DFT results

PBEsol+DMFT run on Nb2WReSe8 in Pmm2 finished: electronic specific heat coefficient = 21.25 mJ/(mol K²)
r2SCAN+rVV10 run on amorphous As–Te (47 at.% As and 53 at.% Te) (remark: a learned potential made the glass) finished: vibrational entropy (300 K) = 5.53 k_B per atom, ZPE = 21.4 meV/atom
PBEsol+DMFT run on tetragonal TiPt2In in P4/mmm, keeping the ScPt2In lattice finished: electronic specific heat coefficient = 8.404 mJ/(mol K²)
r2SCAN run on hexagonal Y2Ni3Ga in P6_3/mmc finished: energy above the convex hull = 34 meV/atom, cohesion energy = 4.66 eV/atom, D(EF) = 0.69 per eV per atom, band-structure Sommerfeld coefficient γ_band = 9.78 mJ/(mol K²), density = 7.33 g/cc